WC gives BiO2Tb2 (space group I4/mmm, No. 139) (remark: another spin order may be lower) a net moment of 11.87 μB/formula unit. r2SCAN meta-GGA gives CoGa4Pd3Sr2 (space group P-4m2, No. 115) (remark: another spin order may be lower) a net moment of 1.53 μB/formula unit.